Computed values

[PBEsol+D3(BJ)] rhombohedral Al2AsSb (R3m): unit-cell volume (hexagonal axes) = 302.5 Å³, number of formula units Z = 3